DFT results

1. hexagonal LaPd$_{3}$Al$_{2}$ (space group P6mm): r2SCAN cell volume V (Z = 1) 110.5 Å³
2. hexagonal CsGa$_{3}$(SeO$_{3}$)$_{2}$F$_{6}$ (space group P6$_{3}$mc): r2SCAN volume of the unit cell (36 atoms) 536.8 Å³
3. tetragonal SrIrAl$_{3}$ (space group I4mm): r2SCAN volume of the unit cell (10 atoms) 206.1 Å³
4. CaFe2O4-type BaDy$_{2}$O$_{4}$: r2SCAN unit-cell volume 435.4 Å³, number of atoms in the cell 28
5. tetragonal NaNiAs (space group P4/nmm): r²SCAN+rVV10 unit cell volume (6 atoms) 105.1 Å³
6. tetragonal SrTa$_{19}$Ru$_{10}$ (space group P4/mmm): r2SCAN unit cell volume (Z = 1) 507.6 Å³, volume per atom 16.92 Å³
7. orthorhombic AgZn$_{2}$GaS$_{4}$ (space group Pmn2$_{1}$): SevenNet-l3i5 (machine-learned potential) volume of the conventional unit cell 339.0 Å³, number of atoms in the cell 16
8. trigonal InGaNAs (space group P3m1): PBEsol conventional cell volume (Z = 1) 75.19 Å³
9. triclinic C$_{16}$H$_{22}$N$_{2}$O$_{4}$S (space group P1): rVV10 unit-cell volume 415.0 Å³, number of atoms in the cell 45, volume per atom 9.221 Å³
10. tetragonal AlVO$_{4}$ (space group I$\bar{4}$m2): PW91 cell volume (12 atoms) 125.1 Å³, volume per atom 10.43 Å³
11. rhombohedral BaLa$_{2}$FeO$_{6}$ (space group R$\bar{3}$): MACE-MPA-0 (machine-learned potential) conventional cell volume (hexagonal axes, 30 atoms) 502.9 Å³
12. C15 GdIr$_{2}$: MACE-MPA-0 (a learned potential that was trained on PBE), at its own relaxed structure and not DFT's cell volume 442.1 Å³, number of formula units Z 8, volume per atom 18.42 Å³
13. rhombohedral Ga$_{5}$P$_{3}$Sb$_{2}$ (space group R3m): r2SCAN cell volume V (hexagonal axes) 706.0 Å³, number of formula units Z 3, volume per atom 23.53 Å³
14. monoclinic Ga$_{2}$PSb (space group C2): r2SCAN conventional cell volume 194.3 Å³, number of formula units Z 2
15. tetragonal CaSiN$_{2}$ (space group I$\bar{4}$2d): PET-MAD-S 1.6 (machine-learned potential) conventional cell volume (16 atoms) 192.3 Å³
16. Sr3Al2As3P (space group C2): HSE06 unit-cell volume (Z = 4) 950.9 Å³